| Crystal | Space group | Case | experimental value | Functional | Remark | Computed band gap E_g [eV] |
|---|---|---|---|---|---|---|
| rubidium selenide (Rb2Se2) | P-62m, hexagonal | - | - | r2SCAN+rVV10 | - | 1.18 |
| calcium titanium oxide (Ca2TiO4) | Pbca, orthorhombic | - | - | hybrid DFT (HSE06) | - | 3.99 |
| zinc-blende ZnPo | - | (110) face, thickness t = 11.1 Å | - | HISS | - | 1.64 |
| Ag6HgF8 | R-3 | - | - | DFT (r2SCAN) | - | 0.37 |
| Ti13Ni2 | P-1 | (010) surface, 12.8 Å film | - | DFT (LDA) | - | 0.00 |
| LiHgO | C2/m | - | - | r2SCAN+rVV10 | - | 1.77 |
| KGe3P3 | C2/m | - | - | hybrid DFT (HSE06) | - | 0.97 |
| germanium(IV) fluoride (GeF4) | I4/mmm, tetragonal | - | - | hybrid DFT (HSE06) | - | 6.44 |
| La5Ag2Al | I4/mcm | - | - | DFT (r2SCAN) | - | 0.00 |
| Li2SO4·H2O | P21, monoclinic | - | - | B3LYP | - | 7.74 |
| Ba2GeTe2Se2 | Pnma | - | - | G0W0 with spin-orbit coupling | - | 2.20 |
| AcMo(PO4)2 | P-3, trigonal | - | - | hybrid DFT (HSE06) | - | 3.97 |
| vanadium(IV) oxide (VO2) | Pnma, orthorhombic | - | VO2 (phase not stated): band gap 0.6 eV (insulating phase) | hybrid DFT (HSE06) | - | 2.28 |
| CuAl0.625In0.375Se2 | I-42d, tetragonal | configurationally random alloy | - | hybrid DFT (HSE06) | - | 1.57 |
| magnesium ruthenium oxide (MgRuO4) | - | (001) thin film, t_film ≈ 8 Å, surface ∥ parent {101}_tet | - | hybrid DFT (HSE06) | doubtful | 0.54 |
| Zr3S5Te | P3m1 | at 1.5 GPa | - | r2SCAN+D3(BJ) | - | 0.00 |
| HfTiTa4 intermetallic | F-43m, cubic | lattice fixed to that of HfZrTa4 | - | hybrid DFT (HSE06) | - | 0.00 |
| sodium lanthanum scandium telluride (Na2LaScTe4) | P2/m, monoclinic | - | - | hybrid DFT (HSE06) | - | 1.68 |
| InAl3AsSb3 | P3m1 | - | - | hybrid DFT (HSE06) | - | 0.92 |
| cesium thallium tin chloride (CsTlSnCl4) | I4mm, tetragonal | - | - | hybrid DFT (HSE06) | - | 2.22 |
| NiAs2S4 | P21/c, monoclinic | - | - | an optimally tuned hybrid with spin-orbit coupling | - | 1.71 |
| sodium strontium lanthanum selenide (NaSr2LaSe4) | P2/m, monoclinic | -1.5% equibiaxial strain in (001) | - | hybrid DFT (HSE06) | - | 2.20 |
| RbRu2(P2O7)2 | P-1, triclinic | - | - | hybrid DFT (HSE06) | - | 1.09 |
| SrSb2SnO6 | R3, rhombohedral | - | - | evGW@r2SCAN | - | 5.14 |